DFT-r2SCAN predicts that Sc6PdC4 (space group Cmcm) has a formation energy from the elements of -0.62 eV atom⁻¹. DFT-r2SCAN gives Ca2Pd3Ga (space group R-3m) a modulus of rigidity (G) of 37.0 GPa, a Young's modulus of 98.2 GPa, a negative ratio of transverse to axial strain of 0.33, a density of 6.93 g/cm³, a modulus of hydrostatic compression of 95.2 GPa and an A^U of 0.92. DFT-r2SCAN gives orthorhombic Mg2SiSe4 (space group No. 62) a density of 3.97 g/cm³, a formation energy with respect to competing phases of -18 meV per atom and an energy of cohesion of 3.69 eV atom⁻¹. r2SCAN+rVV10 gives monoclinic AuGaTeSe (space group No. 9) a bulk modulus B_0 of 32 GPa. r2SCAN+rVV10 predicts that the (10-11) facet of rhombohedral Al14Sb17 (aluminum antimonide) (space group No. 160) has a surface formation energy of 0.85 J m-2. DFT-r2SCAN predicts that monoclinic Pd3PtB2 (palladium platinum boride) (space group No. 6) has a calculated energy gap including spin-orbit interaction of 0.00 eV. DFT-r2SCAN predicts that the cubic intermetallic TaW7(100) surface (space group No. 229) (terminated by half a plane of W over TaW3) has a surface formation energy of 4.16 J m-2. r2SCAN+U predicts that monoclinic Rb4K2Fe2O5 (rubidium potassium iron oxide) (space group No. 12) has a mean atoms-in-molecules (AIM) charge on Rb of 0.80 e, a mean atoms-in-molecules (AIM) charge on K of 0.80 e, a mean atoms-in-molecules (AIM) charge on Fe of 1.12 e and a mean atoms-in-molecules (AIM) charge on O of -1.40 e. DFT-r2SCAN predicts that tetragonal Ta4VGe3 (tantalum vanadium germanide) (space group No. 140) has a modulus of rigidity (G) of 111 GPa, a Young's modulus of 281 GPa, a negative ratio of transverse to axial strain of 0.27, a density of 13 g/cm³, a modulus of hydrostatic compression of 202 GPa and an A^U of 0.16. MACE-MPA-0 (machine-learned potential) gives rhombohedral PtZnO2 (platinum zinc oxide) (space group No. 166) a V/N of 11.9 Å³ per atom. GW (G0W0 from r2SCAN) gives olivine-type CaYGaO4 (space group No. 62) a calculated direct band gap of 6.17 eV, a Z factor at the valence band edge of 0.78, a Z_CBM of 0.85, a calculated energy gap including spin-orbit interaction of 6.16 eV and a calculated spin-orbit-corrected direct band-gap energy of 6.16 eV. r2SCAN+rVV10 gives R-3m Bi(0001) on P4/nmm LaOF(101) (remark: this method failed a lab check: work of separation) a work of separation W_sep of 0.31 J m-2.